Ni2In9 in P2/m by r2SCAN meta-GGA => energy of formation -0.03 eV per atom
Zr5SiSb3 in P6_3/mcm by r2SCAN meta-GGA => bulk modulus 122 GPa